Within LDA, a (001) slab of TiVGe (titanium vanadium germanide) (#139) (6.9 Å thick layer) (remark: doubtful: it includes the strain energy of another functional's geometry) is found to have a surface energy per unit area of 1.7 J/m^2.

A (202̄1) slab of Sr-In compound SrIn₃ (#194) was studied in r2SCAN (remark: perhaps lowered by a distortion), where its surface energy per unit area equals 0.5 J/m^2.

Within PBEsol, scheelite gadolinium orthovanadate (001) (8.5 Å thick layer) is found to have a surface energy per unit area of 0.7 J/m^2.

cadmium polonide (331) (#216) was studied in r2SCAN+rVV10, where its surface energy per unit area equals 0.4 J/m^2.

Within r2SCAN, a (100) slab of Cr₂MoO₇ (chromium molybdenum oxide) (#8) is found to have a surface energy per unit area of 0.4 J/m^2.

Within r2SCAN, HP2-silicon(IV) sulfide (100) (#14) (terminated by a half layer of Si, with 0.5 S (out of 2 S), 1.5 S (out of 2 S), a half layer of Si and S beneath) is found to have a surface energy per unit area of 0.5 J/m^2.

Within PET-OMat-S (machine-learned potential), Lu₂S₂Te (010) (#71) (10.4 Å thick layer) is found to have a surface energy per unit area of 0.3 J/m^2.

Within r2SCAN+rVV10, the (010) surface of Ba4Ti3O10 (Fmm2) is found to have a surface energy per unit area of 0.6 J/m^2.

enargite-type copper selenophosphate (010) (Cu₂Se₂-terminated, with PSe beneath) was studied in r2SCAN, where its surface energy per unit area equals 0.2 J/m^2.

Within r2SCAN, PbCl2-type barium difluoride (001) (F-terminated, with Ba beneath) is found to have a surface energy per unit area of 0.5 J/m^2. When BaF2 (phase not stated) is measured, the surface energy is 0.28 J/m² (78 K).

The (0001) surface of Al2Se3 (P-3m1) was studied in r2SCAN+rVV10, where its surface energy per unit area equals 0.1 J/m^2.

Within r2SCAN, Bi₆O₈S (0001) (#148) is found to have a surface energy per unit area of 0.2 J/m^2.

Within r2SCAN, a (100) slab of Sr₂SnGe (strontium tin germanide) (#11) (Ge-terminated, with Sr beneath) is found to have a surface energy per unit area of 0.8 J/m^2.

Y₂TeS₂ (103) (#71) was studied in r2SCAN+rVV10, where its surface energy per unit area equals 0.6 J/m^2.

Within r2SCAN, the (110) surface of LaBi3Te6 (C2/m) is found to have a surface energy per unit area of 0.3 J/m^2.

The (0001) surface of TiPt2Al4 (R-3m) (13.8 Å film) was studied in HSE12s (remark: doubtful: it includes the strain energy of another functional's geometry), where its surface energy per unit area equals 1.6 J/m^2.